Computed values

Pd12V2TiZr (I4/mmm, tetragonal) by PBEsol+DMFT → largest lasting moment of a d shell in the paramagnet 1.914 μB, largest instantaneous moment of a d shell 2.521 μB, mass enhancement of the quasiparticles 2.711
FeRuIr4 (Cmc21) by r2SCAN → states at Fermi level with spin-orbit coupling 0.85 per eV per atom, cohesive energy with spin-orbit coupling 6.08 eV/atom